At the r²SCAN level, a neutral C vacancy defect in rock-salt HfC (carbon-rich environment) shows an E_form of 1.51 eV.
According to r2SCAN+rVV10 with HSE06 band edges, N incorporated on the O sublattice in ZrMo2O8 (zirconium molybdenum oxide) (C2/m) (4i site at (0.39, 0, 0.63)) (remark: further charges may be stable) has a zero-phonon line for electron capture in charge state 0 of 2.34 eV, a Franck–Condon shift for electron capture at charge 0 of 1.13 eV, a mean phonon energy ħω for electron capture at q = 0 of 88 meV, a lower bound on the HR factor for electron capture at charge 0 of 12.9, a classical barrier for nonradiative electron capture in the 0 charge state of 0.32 eV and an emission maximum assuming radiative electron capture by a center of charge 0 of 1.21 eV.
According to PBEsol, Cr3Si (Fm-3m) has a calculated band gap of 0.00 eV. When Cr3Si (A15, Pm-3n) is measured, the band gap is 0 eV (metallic, no gap).
At the LDA level, 4H-ZnS shows a calculated band gap of 2.00 eV. Experiment gives it a band gap of 3.85 eV (4H).
At the vdW-DF3-opt2 level, Rb2HgF5 (rubidium mercury fluoride) (P4/mmm) shows a mean density of states in a window of roughly ±0.2 eV centred on EF of 0.663 states/eV per atom.
At the r²SCAN level, LiRuF5 (C2/c) shows an electron mass parallel to the c-axis of 12 m_e.
At the r²SCAN level, ZrTa4N6 (zirconium tantalum nitride) (P6_322) shows an E_f of -1.47 eV per atom.
At the r2SCAN+U level, YCo3O6 (yttrium cobalt oxide) (C2/m) (evaluated at temperature T = 600 K) shows a force from third-order IFCs as % of that from second-order IFCs at classical thermal displacements of 18, a four-phonon percentage of the total scattering rate of heat-carrying phonons of 7 and an off-diagonal contribution to lattice thermal conductivity in percent of 3.
At the r2SCAN+rVV10 level, Na2PuCl5 (sodium plutonium chloride) (Cmcm) shows a CBM effective mass of 13.00 m_e.
At the HSE06 level, a Cd vacancy defect in AgCd2AlS4 (silver cadmium aluminum sulfide) (I-42m) shows a trap level Et − Ev (−/2−) of 0.95 eV and a trap depth Ec − Et (−/2−) of 1.52 eV.
According to r²SCAN, CaPdAgGe2 (calcium palladium silver germanide) (I-4m2) has an elastic shear modulus of 31.4 GPa, an E of 84.0 GPa, a Poisson's ratio ν of 0.34, a ρ of 6.81 g cm⁻³, a bulk modulus under hydrostatic loading of 86.3 GPa and an elastic anisotropy (universal index) of 0.34.
According to r2SCAN+rVV10, Rb2CuAlP2 (rubidium copper aluminum phosphide) (Ibam) has a Rb-site Vzz of -1.29 ×10²¹ V/m², a ηQ(Rb) of 0.41, a magnitude of e²qQ/h at the Rb site of 4.17 MHz, a highest-frequency Rb NQR line of 2.15 MHz, a Cu-site Vzz of 1.66 ×10²¹ V/m² and a ηQ(Cu) of 0.19.
According to r2SCAN+U, CoMnP2O8 (P2_1/m) has a slope of Eg versus pressure of -5.2 meV/GPa, a calculated bandgap volume deformation potential αV of 0.35 eV, a calculated volume deformation potential of the minimum direct band gap of 0.35 eV, a relative change in magnetic moment per unit volumetric strain, (dM/M)/(dV/V) of 0.12 and a bulk modulus under hydrostatic loading of 66.7 GPa.
According to r²SCAN, Y6NiIr (Pmc21) has a number of electrons in occupied 4d states per Y atom of 2.0, an occupied Y 4d band center relative to the Fermi level of -1.47 eV, a number of electrons in occupied 3d states per Ni atom of 8.9, an occupied Ni 3d band center relative to the Fermi level of -1.99 eV, a number of electrons in occupied 5d states per Ir atom of 8.1 and an occupied Ir 5d band center relative to the Fermi level of -2.80 eV.
According to r²SCAN, CdAg2SiSe2S2 (C2) has a B0 of 56 GPa.
According to HSE06, O incorporated on the Se sublattice in Nb2Se9 (niobium selenide) (P-1) (2i site at (0.46, 0.3, 0.64)) has a trap level Et − Ev (+/0) of 0.18 eV, a trap depth Ec − Et (+/0) of 1.30 eV, a trap level Et − Ev (0/−) of 1.05 eV, a trap depth Ec − Et (0/−) of 0.43 eV, a trap level Et − Ev (−/2−) of 1.10 eV and a trap depth Ec − Et (−/2−) of 0.38 eV.
At the HSE06 with r2SCAN's spin-orbit shift level, MoSi2N4 on PtTeS shows a calculated band gap Eg of PtTeS of 1.230 eV and a calculated band gap Eg of MoSi2N4 of 2.396 eV.
According to r2SCAN+U, LaVO3 (lanthanum vanadium oxide) (Imma) has a DOS effective mass md* of the conduction band of 7.0 m_e, an effective density of states in the conduction band at room temperature of 4.6e+20 cm⁻³, an energy separation to the next conduction band of the same spin of 0.00 eV, a hole effective mass of 5.9 m_e, a valence-band density-of-states effective mass of 13 m_e and a valence band effective density of states Nv at room temperature of 1.2e+21 cm⁻³. In the lab, LaVO3 (Pnma) shows a hole mass of 17 m_e (polycrystal, from transport data).
According to r2SCAN+rVV10, N2O (Pnma) has an atomic volume of 14.5 A^3/atom.
According to r²SCAN, Ni7GaGe2 (I4/mmm) has a reflectance at 450 nm of 49 %, a reflectance at 550 nm of 58 %, a reflectance at 633 nm of 63 % and a reflectance at 650 nm of 64 %.
At the r2SCAN+U+rVV10 shifted to the HSE06 gap level, Ca3MnBr8 (calcium manganese bromide) (R-3m) shows a direct-transition absorption onset at α = 1 × 10⁴ cm⁻¹ of 5.24 eV, a calculated E_onset − Eg of 0.48 eV, a direct-transition absorption onset at α = 10 × 10⁴ cm⁻¹ of 5.96 eV, an α_direct at λ = 589 nm of 0.00 per μm and an ideal solar conversion efficiency of a 0.5 micron thick PV cell without phonon-assisted absorption of 0.0 %.
At the r²SCAN level, Ag2ZnF4 (silver zinc fluoride) (I4/mmm) shows a CBM effective mass of 0.43 m_e.
At the PBEsol level, KSnS3 (potassium tin sulfide) (P-1) shows a softest optical mode frequency at q = 0 (negative if unstable) of 58.30 cm-1, a one-third of the trace of the high-frequency dielectric tensor of 5.489 and a directionally averaged long-wavelength refractive index of 2.343.
At the r²SCAN level, BaZnC2N4 (Pbca) (evaluated at temperature T = 300 K) shows a force from third-order IFCs as % of that from second-order IFCs at classical thermal displacements of 16.